DFT results

compound, space group, functional, remark, E above hull [meV per atom], D_calc [g/cm3], formation energy with SOC [eV per atom]
K4HoAc3S8, R-3m, r2SCAN+rVV10, 4f levels left out, 23, 4.46, -2.160